Computed values

LaMnO3 [R-3c] by RPBE -> magnetic moment per formula unit 4.00 μB
HfMn3Nb2 [P4/mmm, tetragonal] by r2SCAN+SOC -> magnetic moment 0.34 μB/formula unit
Al3EuMg [I-4m2, tetragonal] by r2SCAN+SOC (remark: another spin order may be lower) -> total magnetic moment per formula unit 6.99 μB
CuFeO2 [C2/m, monoclinic] by LDA+U -> magnetic moment per formula unit 0.00 μB
Ba2Fe3O7 [R3m, rhombohedral] by DFT-r2SCAN -> magnetic moment 0.00 μB per formula unit
SrSbF [P4/nmm] by r2SCAN+rVV10 -> total magnetization 0.00 μB per formula unit
V8Mn2Fe [C2/m] by DFT-r2SCAN -> total spin moment 0.32 μB/formula unit
chalcopyrite CuAlS2 [I-42d] by SCAN -> magnetic moment 0.00 μB per formula unit
Ca4LaSb4 [P6322] by DFT-PBE -> total magnetic moment 0.00 μB per formula unit
NaCr2O4 [Fd-3m] by DFT-r2SCAN -> total magnetization 5.00 μB per formula unit
Pd3Te4 [R-3m] by r2SCAN+rVV10 -> total spin moment 0.00 μB/formula unit
NiTeO4 [P21/c] by DFT-HSE06 -> total spin moment 0.00 μB/formula unit